Simulation summary

RuO4 (space group P-43n), Mo on Ru's site; the study of a defect (r2SCAN+rVV10, against HSE06's band edges); defect formation energy at mid-gap under the most favorable growth conditions: 1.36 eV
CdZn<sub>2</sub>Se<sub>3</sub> (space group Cc), antimony substituting for selenium; the study of a defect (r2SCAN+rVV10, against HSE06's band edges, with one trapped carrier's self-interaction removed); defect formation energy at mid-gap under the most favorable growth conditions: 1.26 eV; formation energy of the defect on its preferred site (Fermi level at midgap, most favourable chemical potentials): 1.26 eV
HgCd<sub>4</sub>S<sub>5</sub> (space group R3m), antimony substituting for sulfur; the study of a defect (r2SCAN, against HSE06's band edges); defect formation energy at mid-gap under the most favorable growth conditions: 1.49 eV
MgHg<sub>4</sub>Se<sub>5</sub> (space group I-4m2), iron interstitial defect; the study of a defect (r2SCAN+rVV10, against HSE06's band edges); defect formation energy at mid-gap under the most favorable growth conditions: 0.02 eV; energy to form the interstitial from its elemental reservoir at a mid-gap Fermi level: -0.24 eV